Computed values

formula & space group & system & method & remark & top zone-centre optical mode [cm-1] \\
\hline
CdZn$_{3}$GeO$_{6}$ & R3m & in the CdZn$_{3}$SnO$_{6}$ lattice & SevenNet-0+D3(BJ) (machine-learned potential) & without LO-TO splitting & 575 \\
Sc3BiTe2 & Immm & - & PET-OMAD-S (machine-learned potential) & without LO-TO splitting & 224 \\
Ti$_{7}$NbC$_{4}$ (titanium niobium carbide) & R3m & - & GFN1-xTB (tight binding) & without LO-TO splitting & 619 \\
Bi$_{2}$SSe$_{2}$ & C2/m & - & r2SCAN+D3(BJ) & without LO-TO splitting & 250 \\